Computed values

With GFN1-xTB (tight binding), we obtain for SiGe₇ (No. 25) a unit cell volume (16 atoms) of 384.0 Å³.
Calculations on AlNb (No. 12) with HSE06 hybrid DFT yield a volume of the conventional unit cell of 66.24 Å³ and a number of atoms in the cell of 4.
With SCAN, we obtain for rock salt SnSb (No. 225) a unit cell volume (8 atoms) of 228.2 Å³.
Calculations on CaB₂O₄ (No. 60) with r2SCAN meta-GGA yield a cell volume (Z = 4) of 307.7 Å³ and a volume per atom of 10.99 Å³.
Calculations on beta-WP₂ with PET-OMAD-S (machine-learned potential) yield a unit cell volume of 174.2 Å³ and a number of atoms in the cell of 12.
Calculations on γ-CuI with GGA-PBE yield a cell volume (8 atoms) of 224.2 Å³ and a volume per atom of 28.02 Å³.
With rev-vdW-DF2, we obtain for PtTiSnSe₆ (No. 146) a unit-cell volume (hexagonal axes) of 643.1 Å³, a number of atoms in the cell of 27 and a volume per atom of 23.82 Å³.
With r2SCAN meta-GGA, we obtain for Ag₃InP₂O₈ (No. 12) a cell volume (Z = 2) of 353.6 Å³.
With r2SCAN meta-GGA, we obtain for IrNi₃Th₂Ge₄ (No. 99) a unit cell volume of 171.5 Å³ and a number of atoms in the cell of 10.
Calculations on Cs₂NH₅ (No. 8) with DFT-LDA yield a volume of the conventional unit cell (16 atoms) of 286.5 Å³ and a volume per atom of 17.91 Å³.
With RPBE, we obtain for AlInP₂ (No. 156) a volume of the conventional unit cell of 96.11 Å³ and a number of atoms in the cell of 4.
Calculations on Pt₃S₂Se₂Te₂ (No. 156) with r2SCAN+D3(BJ) yield a cell volume of 189.7 Å³ and a number of formula units Z of 1.
With PET-OMat-S+D3(BJ) (machine-learned potential), we obtain for C12H14Cl2N2O8 (P-1) a unit cell volume of 380.8 Å³ and a number of atoms in the cell of 38.
With r2SCAN meta-GGA, we obtain for CuCo₃Zr₂ (No. 194) a conventional cell volume (12 atoms) of 171.5 Å³.
Calculations on Ni₅Pu (No. 191) with GGA-PBEsol yield a cell volume of 77.87 Å³ and a number of atoms in the cell of 6.
With r2SCAN+rVV10, we obtain for monoclinic SnK₂Br₆ a volume of the conventional unit cell (Z = 2) of 575.5 Å³ and a volume per atom of 31.97 Å³.
With HSEsol, we obtain for calcite-type ZnCO₃ a unit cell volume (hexagonal axes, 30 atoms) of 274.2 Å³.
With r2SCAN meta-GGA, we obtain for GaRuNiZr (No. 216) a unit cell volume of 237.0 Å³, a number of atoms in the cell of 16 and a volume per atom of 14.81 Å³.
With GGA-PBEsol, we obtain for Rb2NaInI3Cl (Pm) a unit cell volume of 316.8 Å³ and a number of formula units Z of 1.
With r2SCAN+U, we obtain for MgNiP2O7 (P-1) a cell volume (22 atoms) of 237.4 Å³.
Calculations on BaSrMgO3 (Imm2) with CHGNet 0.3.0 (machine-learned potential) yield a unit cell volume (12 atoms) of 202.6 Å³.
With PET-OMAD-S (machine-learned potential), we obtain for CdTa₈ (No. 139) a unit cell volume (18 atoms) of 321.5 Å³.
Calculations on Zn₈N₈H₁₆ClF₇ (No. 1) with r2SCAN meta-GGA yield a volume of the conventional unit cell (Z = 1) of 494.0 Å³ and a volume per atom of 12.35 Å³.
Calculations on PdCoY₄ (No. 15) with SevenNet-l3i5 (machine-learned potential) yield a volume of the conventional unit cell of 596.9 Å³, a number of formula units Z of 4 and a volume per atom of 24.87 Å³.